First-principles data

| Formula | Symmetry | System | Functional | Remark | Result |
|---|---|---|---|---|---|
| melt-quenched amorphous SiBaAlOxNy (Si:Ba:Al = 66:18:16, O:N = 41:59) | - | - | r²SCAN+rVV10 | a learned potential made the glass | Cahill-Pohl minimum thermal conductivity at 300 K 1.2 W/(m K); Cahill-Pohl minimum thermal conductivity at high temperature 1.4 W/(m K); longitudinal speed of sound 6.68 km/s; transverse speed of sound 3.77 km/s |
| VZr5C6 | C2/m | -1.5% biaxial strain in the (001) plane | PET-OMat-S (machine-learned potential) | - | volume 12.1 Å³ per atom |
| Rb11O5Br | C2/m | - | r²SCAN+rVV10 shifted to the HSE06 gap | - | refractive index at 589 nm (at 8° from a) 1.86; refractive index at 589 nm (along b) 2.10; refractive index at 589 nm (nearly perpendicular to the ab plane) 2.49 |
| Ga3In2Sr3 | Cmcm | - | r2SCAN meta-GGA | - | plasma frequency 2.51 eV; rms Fermi velocity 4.78 ×10⁵ m/s; resistivity times mean free path 38.5 ×10⁻¹⁶ Ω m²; lowest plasma frequency 1.81 eV; highest plasma frequency 3.27 eV; resistivity times mean free path along best axis 22.9 ×10⁻¹⁶ Ω m² |
| ScNiZn3 | Pm-3m | neutral Zn interstitial, 30-atom cell, from the pure elements | DFT (PBEsol) | - | formation energy 0.83 eV |
| MnZr2S4 | C2/m | - | r2SCAN meta-GGA | - | states at the Fermi level per eV per atom of its element (Mn 3d) 0.15; states at the Fermi level per eV per atom of its element (Zr 4d) 0.70; states at the Fermi level per eV per atom of its element (S 3p) 0.083 |
| PtPd2Te3Se3 | P3m1 | - | DFT (PBEsol) | - | density of states within about 0.2 eV of the Fermi level 0.424 states/eV per atom |
| orthorhombic TiLa2O5 | - | - | r2SCAN meta-GGA | - | highest phonon frequency 849 cm-1; highest longitudinal phonon frequency at gamma 849 cm-1; mean phonon frequency 318 cm-1; Debye temperature of the mean phonon frequency 610 K; widest phonon gap 58 cm-1; zero point energy 59.1 meV/atom |
| SnCaAs | P4/nmm | - | r²SCAN+rVV10 | - | states at Fermi level with spin-orbit coupling 0.24 per eV per atom |
| ZnIrMg2 | Pmmn | - | r2SCAN meta-GGA | - | volume 15.6 Å³ per atom |
| delafossite AgScO2 | R-3m | interstitial H, in equilibrium with the phases into which the crystal would decompose | r²SCAN with HSE06 band edges | - | formation energy with Fermi level in mid gap 1.84 eV |
| a-ZrO2 covered by AgMo | - | - | r²SCAN with HSE06 band edges | a learned potential made the glass; doubtful | hole barrier 3.91 eV |